## Ca3Mn3N5 (space group P-1)
r²SCAN results
hole effective mass along a direction 17° from [011]: 3.3 mₑ
hole effective mass along a direction 10° from [01−1]: 5.0 mₑ
m* of holes at 2° from the a-axis: 5.4 mₑ

## PbCdGe2Cl8 (space group P-1)
r2SCAN+rVV10 results
hole effective mass along a direction 14° from [111]: 1.1 mₑ
hole effective mass along a direction 14° from [01−1]: 2.0 mₑ
m* of holes at 20° from the a-axis: 4.7 mₑ